Ba5PtSe4 (I4/mmm), at 600 K / r2SCAN+rVV10 / median free path (heat carriers): 11 nm / median speed (heat carriers): 1.5 km/s / median lifetime (heat carriers): 6.9 ps